Q: What does LDA give for WMoS2Te2 [P-6m2, No. 187]?
A: The unit cell volume is 120.7 Å³ and the number of formula units Z is 1.

Task: estimate the r2SCAN result for Sr3RhTiO7 [I4mm, No. 107].
Answer: cell volume V (24 atoms) 311.0 Å³

Q: What does r2SCAN give for CsGaP [Immm, No. 71]?
A: The unit-cell volume (Z = 4) is 397.3 Å³ and the volume per atom is 33.11 Å³.

Q: What does PBEsol give for LiZrCu4 [F-43m, No. 216]?
A: The cell volume V is 328.0 Å³ and the number of atoms in the cell is 24.

Task: estimate the r2SCAN result for BaMg4Ga2Al [P4/mmm, No. 123].
Answer: unit cell volume (Z = 1) 200.5 Å³

Task: estimate the r2SCAN result for TaPtPd4 [P2/m].
Answer: conventional cell volume 91.54 Å³ and number of formula units Z 1

Q: What does rev-vdW-DF2 give for CdSiSe2 [P-6m2]?
A: The unit cell volume (8 atoms) is 210.1 Å³.

Task: estimate the r2SCAN+SOC result for PtSi2 [Pnnm, No. 58].
Answer: volume of the conventional unit cell (Z = 2) 95.73 Å³

Task: estimate the optPBE-vdW result for Pd6NiSn [P4/mmm, No. 123].
Answer: unit-cell volume (Z = 1) 124.5 Å³ and volume per atom 15.57 Å³

Q: What does r2SCAN+U give for Ca3CoNb2O9 [P21/c]?
A: The unit cell volume is 717.6 Å³, the number of formula units Z is 4 and the volume per atom is 11.96 Å³.

Task: estimate the MACE-MPA-0 (machine-learned potential) result for NbCo4Cu [F-43m, No. 216].
Answer: volume of the conventional unit cell (24 atoms) 291.3 Å³

Task: estimate the optB88-vdW result for cubic SrTiO3.
Answer: cell volume (5 atoms) 60.74 Å³ and volume per atom 12.15 Å³